First-principles data

Calculations on SbS₂ (space group #12) with r²SCAN + SOC yield an electrical conductivity per relaxation time σ/τ of the undoped material in its most conductive direction at 600 K of 5.9e-05 ×10¹⁸ per Ω m s, an electrical conductivity per relaxation time σ/τ of the undoped material in its most conductive direction at 900 K of 0.0073 ×10¹⁸ per Ω m s, an undoped σ/τ along the second-best conducting axis at 600 K of 3.9e-05 ×10¹⁸ per Ω m s, an undoped σ/τ along the second-best conducting axis at 900 K of 0.0046 ×10¹⁸ per Ω m s, an electrical conductivity divided by relaxation time (undoped, third-best conducting axis, 600 K) of 5.5e-06 ×10¹⁸ per Ω m s and an electrical conductivity divided by relaxation time (undoped, third-best conducting axis, 900 K) of 0.00069 ×10¹⁸ per Ω m s.
Calculations on SbAs3Se6 (space group P21/m) with HSE06 + SOC yield an intrinsic conductivity per unit relaxation time (σ/τ) at T = 600 K of 0.0013 ×10¹⁸ per Ω m s and an intrinsic conductivity per unit relaxation time (σ/τ) at T = 900 K of 0.041 ×10¹⁸ per Ω m s.
With r²SCAN + SOC, we obtain for Tl₂CdGeTe₄ (space group #121) (remark: The undoped crystal's own electrons and holes change the coefficient by 10 μV/K or more up to 10¹⁹ per cm³ at 600 K and up to 10¹⁹ at 900 K, and the second set's often at heavier doping and lower temperature too. Those values, of which some even have their sign reversed, hang on the gap, and on giving electrons and holes the same relaxation time. r2SCAN usually makes a gap too narrow. HSE06 gives these bands a gap of 0.59 eV) an intrinsic conductivity per unit relaxation time (σ/τ) at T = 300 K of 0.00092 ×10¹⁸ per Ω m s, an intrinsic conductivity per unit relaxation time (σ/τ) at T = 600 K of 0.13 ×10¹⁸ per Ω m s and an intrinsic conductivity per unit relaxation time (σ/τ) at T = 900 K of 0.83 ×10¹⁸ per Ω m s.
With r²SCAN + SOC, we obtain for KC₃O₃ (space group #70) (remark: The undoped crystal's own electrons and holes change the coefficient by 10 μV/K or more up to 10¹⁸ per cm³ at 900 K, and the second set's often at heavier doping and lower temperature too. Those values hang on the gap, and on giving electrons and holes the same relaxation time. r2SCAN usually makes a gap too narrow. HSE06 gives these bands a gap of 1.79 eV; The holes are so heavy that they may hop rather than move in bands, which the calculation assumes) an undoped electrical conductivity over relaxation time along the a axis at 900 K of 0.0017 ×10¹⁸ per Ω m s, an intrinsic b-axis conductivity normalised by the relaxation time τ at 900 K of 0.0017 ×10¹⁸ per Ω m s and a conductivity-to-relaxation-time ratio (undoped, c direction, 900 K) of 0.0022 ×10¹⁸ per Ω m s.
Calculations on HoB₂C₂ (space group #127) with HSE06 hybrid DFT yield an undoped electrical conductivity over relaxation time along the a axis at 300 K of 630 ×10¹⁸ per Ω m s, an undoped electrical conductivity over relaxation time along the a axis at 600 K of 630 ×10¹⁸ per Ω m s, an undoped electrical conductivity over relaxation time along the a axis at 900 K of 630 ×10¹⁸ per Ω m s, a conductivity-to-relaxation-time ratio (undoped, c direction, 300 K) of 630 ×10¹⁸ per Ω m s, a conductivity-to-relaxation-time ratio (undoped, c direction, 600 K) of 620 ×10¹⁸ per Ω m s and a conductivity-to-relaxation-time ratio (undoped, c direction, 900 K) of 610 ×10¹⁸ per Ω m s.
With r²SCAN + SOC, we obtain for BeZnSi₂P₄ (space group #82) an undoped electrical conductivity over relaxation time along the a axis at 900 K of 0.0011 ×10¹⁸ per Ω m s and a conductivity-to-relaxation-time ratio (undoped, c direction, 900 K) of 0.0012 ×10¹⁸ per Ω m s.
With r²SCAN + SOC, we obtain for Hg₂P₃Cl (space group #15) an intrinsic conductivity per unit relaxation time (σ/τ) at T = 900 K of 0.0015 ×10¹⁸ per Ω m s.
With HSE06 + SOC, we obtain for SrZnSi (space group #194) an intrinsic conductivity per unit relaxation time (σ/τ) at T = 300 K of 31 ×10¹⁸ per Ω m s, an intrinsic conductivity per unit relaxation time (σ/τ) at T = 600 K of 35 ×10¹⁸ per Ω m s and an intrinsic conductivity per unit relaxation time (σ/τ) at T = 900 K of 41 ×10¹⁸ per Ω m s.
Calculations on LiBaP (space group #194) with HSE06 + SOC yield an undoped electrical conductivity over relaxation time along the a axis at 900 K of 0.00039 ×10¹⁸ per Ω m s and a conductivity-to-relaxation-time ratio (undoped, c direction, 900 K) of 0.00033 ×10¹⁸ per Ω m s.
Calculations on wolframite-type InVO₄ with r²SCAN + SOC yield an intrinsic conductivity per unit relaxation time (σ/τ) at T = 900 K of 4.9e-05 ×10¹⁸ per Ω m s.
Calculations on InAsS (space group #11) with r²SCAN + SOC (remark: The undoped crystal's own electrons and holes change the coefficient by 10 μV/K or more up to 10²⁰ per cm³ at 300 K, up to 10²⁰ at 600 K and up to 10²⁰ at 900 K, and the second set's often at heavier doping and lower temperature too. Those values, of which some even have their sign reversed, hang on the overlap, and on giving electrons and holes the same relaxation time. r2SCAN can close a real gap. HSE06 gives these bands no gap) yield an electrical conductivity divided by relaxation time (undoped, third-best conducting axis, 300 K) of 13 ×10¹⁸ per Ω m s, an electrical conductivity divided by relaxation time (undoped, third-best conducting axis, 600 K) of 16 ×10¹⁸ per Ω m s and an electrical conductivity divided by relaxation time (undoped, third-best conducting axis, 900 K) of 21 ×10¹⁸ per Ω m s.
With HSE06 + SOC, we obtain for Ba₂GaGeN (space group #11) an intrinsic conductivity per unit relaxation time (σ/τ) at T = 300 K of 0.0030 ×10¹⁸ per Ω m s, an intrinsic conductivity per unit relaxation time (σ/τ) at T = 600 K of 0.29 ×10¹⁸ per Ω m s and an intrinsic conductivity per unit relaxation time (σ/τ) at T = 900 K of 1.6 ×10¹⁸ per Ω m s.